First-principles data

rhombohedral Sc₅Ga₃N₈ [R3̄m, no. 166] by r2SCAN => unit cell volume (hexagonal axes, 48 atoms) 509.6 Å³
tetragonal Ta₃VRu₂ [P4/mmm, no. 123] by r2SCAN => unit-cell volume (6 atoms) 93.78 Å³
orthorhombic Sc₆Fe₂In [Immm, no. 71] by r2SCAN => volume of the conventional unit cell (Z = 4) 756.7 Å³, volume per atom 21.02 Å³
B3 AlP by MACE-MPA-0 (machine-learned potential) => cell volume (Z = 4) 165.4 Å³
triclinic Y₇AlW₈O₃₂ [P1, no. 1] by r2SCAN+U => unit-cell volume 600.5 Å³, number of atoms in the cell 48
fluorite-type AuAl₂ by r2SCAN => unit cell volume (12 atoms) 217.1 Å³
CdZn3Te4 [P3m1] by PET-MAD-S 1.6 (machine-learned potential) => unit cell volume 240.8 Å³, number of formula units Z 1
Hf3Rh3SiGe2 [P-6] by r2SCAN => volume of the conventional unit cell 144.5 Å³, number of formula units Z 1
rhombohedral YFe(BO₃)₂ [R3̄, no. 148] by r2SCAN+U => cell volume (hexagonal axes, Z = 3) 311.7 Å³, volume per atom 10.39 Å³
Mo₂AlC MAX phase by r2SCAN => unit-cell volume 105.6 Å³, number of formula units Z 2
trigonal Y₂Cu₂GeSn [P3m1, no. 156] by PBEsol => cell volume (6 atoms) 117.1 Å³
hexagonal LuCuO₂ [P6₃/mmc, no. 194] by SevenNet-l3i5 (machine-learned potential) => volume of the conventional unit cell (8 atoms) 116.2 Å³
tetragonal La₂AuO₂ [I4/mmm, no. 139] by OFR2 => unit cell volume 205.4 Å³, number of formula units Z 2
tetragonal TaWMo₂ [P4/mmm, no. 123] by r2SCAN => unit cell volume (Z = 1) 64.78 Å³
Pb3SnTe4 [R-3m] by r2SCAN+rVV10 => cell volume (hexagonal axes, 24 atoms) 810.0 Å³
trigonal Cd₅MgS₂Se₄ [P3m1, no. 156] by PBEsol => unit cell volume 320.7 Å³, number of formula units Z 1
trigonal HfTa₄NbC₆ [P3m1, no. 156] by PET-MAD-S 1.6 (machine-learned potential) => cell volume V (12 atoms) 136.0 Å³
tetragonal Ho₂VMn₅B₂ [P4/mbm, no. 127] by PBE => unit cell volume (Z = 2) 265.0 Å³, volume per atom 13.25 Å³
monoclinic WTiS₂Se₂ [Cm, no. 8] by PBE+D3(BJ) => unit cell volume 226.7 Å³, number of formula units Z 2
rhombohedral Na₃Mg₂Cd₄P₅ [R3̄m, no. 166] by r2SCAN => volume of the unit cell (hexagonal axes) 940.0 Å³, number of formula units Z 3, volume per atom 22.38 Å³
orthorhombic NaYSnTe₃ [Imm2, no. 44] by r2SCAN+rVV10 => cell volume (Z = 2) 378.1 Å³, volume per atom 31.51 Å³
Pd4Cu2InGa [I4/mmm] by rev-vdW-DF2 => unit cell volume 235.0 Å³, number of formula units Z 2
Ta2NbGe3C6 [P3m1] by HSE06 => conventional cell volume (Z = 1) 156.7 Å³
1T'''-MoS₂ [P31m, no. 157] by r2SCAN+rVV10 => cell volume (9 atoms) 166.4 Å³
monoclinic RhTeS₂ [C2/m, no. 12] by PBEsol => unit cell volume (8 atoms) 165.0 Å³, volume per atom 20.62 Å³
orthorhombic NbNi₂ [Cmcm, no. 63] by SevenNet-0 (machine-learned potential) => cell volume V 156.7 Å³, number of atoms in the cell 12, volume per atom 13.06 Å³
monoclinic K₃Fe₂Cl₉ [Cm, no. 8] by r2SCAN+U => volume of the conventional unit cell (28 atoms) 818.7 Å³
orthorhombic Ag₂HfVO₅ [Pbcn, no. 60] by r2SCAN+U => unit-cell volume 1171 Å³, number of formula units Z 8
tetragonal RbLiGa₂S₄ [I4̄, no. 82] by r2SCAN => cell volume (16 atoms) 380.6 Å³
tetragonal HfNiGa₂ [I4mm, no. 107] by r2SCAN => unit cell volume (80 atoms) 1197 Å³, volume per atom 14.96 Å³
rhombohedral BaPb₃ [R3̄m, no. 166] by PBEsol => unit cell volume (hexagonal axes) 1176 Å³, number of formula units Z 9, volume per atom 32.67 Å³
hexagonal Cs₄RbKBi₂ [P6̄2m, no. 189] by PBEsol => unit-cell volume 1254 Å³, number of formula units Z 3